Calculated properties

crystal; symmetry; theory; remark; result
Cr3As2Sb; Pm; GGA-PBE; -; cell volume (Z = 4) 415.4 Å³
Cu2ZnGeS4; Ama2; r²SCAN; -; "cell volume 603.7 Å³; number of atoms in the cell 32"
Li4CsCl5; Pmmn; GGA-PBE; -; "cell volume 461.8 Å³; number of formula units Z 2"
RbTaO3; P4mm; GGA-PBE; -; "cell volume 85.37 Å³; number of atoms in the cell 5"
Zn2Cd2SeTe3; Cm; PET-MAD-S 1.6 (machine-learned potential); -; "cell volume 481.6 Å³; number of atoms in the cell 16"
face-centered cubic rhodium; -; TPSS; -; "cell volume 54.98 Å³; number of atoms in the cell 4; volume per atom 13.75 Å³"
VIrSrO6; C2; r²SCAN; -; "cell volume 478.1 Å³; number of atoms in the cell 36; volume per atom 13.28 Å³"
GaAlAsSb; Pmm2; GGA-PBEsol; -; "cell volume 103.3 Å³; number of atoms in the cell 4"
In2HgSc; P4/mmm; r²SCAN; -; cell volume (4 atoms) 88.24 Å³
ZnNaTeH; R-3m; GGA-PBEsol; -; cell volume (hexagonal axes, Z = 6) 507.9 Å³
Cu2AgPSe4; P-42m; MACE-MPA-0 (machine-learned potential); -; "cell volume (Z = 1) 229.4 Å³; volume per atom 28.67 Å³"
GaPd6CaSr; Cm; GGA-PBEsol; -; cell volume (18 atoms) 326.2 Å³
V7Nb6; R-3m; GGA-PBEsol; -; "cell volume (hexagonal axes) 597.9 Å³; number of atoms in the cell 39"
Cd3PbSe2Te2; R3m; PET-OMat-S (machine-learned potential); -; cell volume (hexagonal axes, 24 atoms) 666.1 Å³
PaOI3; Cmcm; r2SCAN+rVV10; -; cell volume (20 atoms) 699.8 Å³
cupric oxide; P4_2/mmc; MACE-MPA-0 (machine-learned potential); -; "cell volume 44.76 Å³; number of formula units Z 2"
Zr2Te; P6_3/mmc; optPBE-vdW; -; "cell volume 148.8 Å³; number of formula units Z 2; volume per atom 24.81 Å³"
Ga2PAs; P3m1; GFN1-xTB (tight binding); -; "cell volume 92.73 Å³; number of formula units Z 1"
CuNb2Si2; Immm; HSE; -; "cell volume 144.6 Å³; number of formula units Z 2"
Sn7S2Se2Te3; R-3m; PET-OMat-S (machine-learned potential); -; cell volume (hexagonal axes, Z = 3) 1216 Å³
Ta52GaSe27; P1; r2SCAN+D4; -; "cell volume 1618 Å³; number of atoms in the cell 80; volume per atom 20.23 Å³"
reidite (ZrSiO4); I41/a; DFT-LDA; -; cell volume (24 atoms) 229.3 Å³
VTiGe; Pnma; GGA-PBE; -; "cell volume (12 atoms) 182.0 Å³; volume per atom 15.17 Å³"
Pd2SO; Fmmm; r²SCAN; -; cell volume (32 atoms) 494.9 Å³
CsRbS; P4/nmm; HSE; -; cell volume (6 atoms) 242.6 Å³
La2SbTe; Cmme; DFT-LDA; -; cell volume (Z = 8) 1046 Å³
La7Sc; Fm-3m; r²SCAN; -; cell volume (32 atoms) 1127 Å³
Rb2AsSnH; P21/m; GGA-PBEsol; -; cell volume (Z = 2) 308.4 Å³
YLiCSe; P2_1/c; r2SCAN+rVV10; -; "cell volume 285.1 Å³; number of formula units Z 4; volume per atom 17.82 Å³"
AuYOSe; P4/nmm; r²SCAN; -; cell volume (Z = 2) 146.5 Å³
FeMnSe2; P-4m2; DFT-LDA; doubtful; "cell volume 68.49 Å³; number of atoms in the cell 4"
lanthanum oxide; R-3; DFT-LDA; -; "cell volume (hexagonal axes) 539.8 Å³; number of atoms in the cell 30; volume per atom 17.99 Å³"